Computed values

crystal; symmetry; functional; formation energy [eV/atom]
ZrFe2Ga; Fm-3m; GGA-PBEsol; -0.3